Computed values

Calculations on the point defect V$_\text{Ti}$[0] (site 3 of 3) in Ti$_{5}$In$_{6}$ in No. 71 (33-atom host supercell, Ti-rich regime) with LDA (remark: doubtful: it includes the strain energy of another functional's geometry) yield an E$_{f}$ of 1.60 eV.

Calculations on the point defect Va$_\text{O}$[0] in brannerite-type CuV$_{2}$O$_{6}$ in No. 12 (Wyckoff position 4i (0.35, 0, 0.89), O-rich limit) with r²SCAN yield an E$_{f}$ of 1.86 eV.

Calculations on the point defect V$_\text{O}$[0] in Ba$_{2}$Ir$_{3}$O$_{9}$ in No. 197 (12d site (0.36, 0, 0), O-rich conditions) with r²SCAN yield an E$_{f}$ of 2.95 eV.

With BEEF-vdW, we obtain for the point defect Cr$_\text{Al}$[0] in Cr$_{6}$AlP in No. 200 (32-atom supercell, elemental reference states) an E$_{f}$ of 1.25 eV.

With HSE06, we obtain for the point defect V$_\text{Sn}$[0] (4-fold site) in Sr$_{2}$Rh$_{4}$AgSn$_{3}$ in No. 115 (30-atom supercell, elemental reference states) (remark: doubtful: it includes the strain energy of another functional's geometry) an E$_{f}$ of 2.80 eV.

Calculations on a neutral Mn vacancy in L10 MnPd in P4/mmm (Mn-rich) with r²SCAN yield an E$_{f}$ of 1.51 eV.

Calculations on the point defect V$_\text{Se}$[0] in Cd$_{2}$ZnSe$_{3}$ in No. 44 (Se-rich limit) with HSE06 yield an E$_{f}$ of 3.05 eV.

Calculations on the point defect V$_\text{Ta}$[0] (site 3 of 5) in ordered Ta$_{0.875}$Nb$_{0.125}$C in No. 10 (32-atom supercell, elemental reference states) with r2SCAN+SOC yield an E$_{f}$ of 4.20 eV.

Calculations on a neutral Au vacancy in AuIn2 in Fm-3m (Au-rich) with r²SCAN yield an E$_{f}$ of 1.28 eV.

With HSE06, we obtain for a neutral Mg-on-Zn antisite in Mg2Cu3Zn in P63/mmc (36-atom cell, from the pure elements) (remark: doubtful: it includes the strain energy of another functional's geometry) an E$_{f}$ of 0.59 eV.

With rev-vdW-DF2, we obtain for the point defect V$_\text{O}$[0] (next to 3 Cd and 1 Sn) in CdSnO$_{2}$ in No. 1 (24-atom supercell, elemental reference states) an E$_{f}$ of 3.47 eV.

Calculations on the point defect V$_\text{La}$[0] in La$_{4}$Te$_{7}$ in No. 35 (33-atom host supercell, La-rich regime) with PET-MAD-S 1.6 (machine-learned potential) yield an E$_{f}$ of 5.14 eV.

With SevenNet-l3i5 (machine-learned potential), we obtain for a neutral Zn vacancy (11-fold site) in SrAu4Zn6 in P-6m2 (33-atom cell, from the pure elements) an E$_{f}$ of 0.70 eV.

Calculations on the point defect La$_\text{Ag}$[0] in La$_{2}$AgGa$_{2}$ in No. 12 (30-atom supercell, elemental reference states) with HSE06 (remark: doubtful: it includes the strain energy of another functional's geometry) yield an E$_{f}$ of 1.03 eV.

Calculations on the point defect V$_\text{Ti}$[0] in Ba$_{2}$ZrTiO$_{6}$ in No. 225 (Ti-rich limit) with r²SCAN yield an E$_{f}$ of 15.32 eV.

With rev-vdW-DF2, we obtain for the point defect V$_\text{Ti}$[0] (site 2 of 6) in Ti$_{6}$PtNiSi$_{8}$ in No. 6 (32-atom supercell, elemental reference states) (remark: doubtful: it includes the strain energy of another functional's geometry) an E$_{f}$ of 2.57 eV.

With r²SCAN, we obtain for the point defect V$_\text{N}$[0] in HfN in No. 194 (36-atom host supercell, Hf-rich regime) an E$_{f}$ of -0.02 eV.

With r²SCAN, we obtain for the point defect V$_\text{N}$[0] in β-Ge$_{3}$N$_{4}$ (Wyckoff position 6h (0.33, 0.3, 0.25), in the N-rich limit) an E$_{f}$ of 3.08 eV.

With PET-OMAD-S (machine-learned potential), we obtain for the point defect V$_\text{Ta}$[0] (next to 1 Mo and 7 W) in Ta$_{6}$W$_{5}$Mo in No. 71 (24-atom supercell, elemental reference states) (remark: doubtful: the cell isn't fully relaxed) an E$_{f}$ of 4.76 eV.

Calculations on the point defect V$_\text{Cr}$[0] in spinel CdCr$_{2}$O$_{4}$ (Cr-rich limit) with r²SCAN yield an E$_{f}$ of 6.28 eV.

Calculations on the point defect V$_\text{Al}$[0] in Ca$_{6}$ZnAl in No. 12 (32-atom supercell, elemental reference states) with r²SCAN (remark: doubtful) yield an E$_{f}$ of 0.98 eV.

With r²SCAN, we obtain for the point defect V$_\text{Si}$[0] in La$_{2}$SiO$_{5}$ in No. 15 (Si-rich limit) an E$_{f}$ of 12.75 eV.

Calculations on a neutral Sb vacancy in Sb2TeSe2 in R3m (site 3a at 0 0 0.21, Sb-rich) with r2SCAN+rVV10 yield an E$_{f}$ of 1.25 eV.

Calculations on the point defect Va$_\text{O}$[0] in RuV(BO$_{3}$)$_{2}$ in No. 148 (O-rich limit) with r²SCAN yield an E$_{f}$ of 5.82 eV.